Ti3GeO8 (space group C222) | a model fitted to full electron-phonon transport (PBEsol, on bands fitted to HSE06's) | best power factor with holes, as a mean over directions, by a model fitted to full matrix elements: 7.5 μW/(cm K²)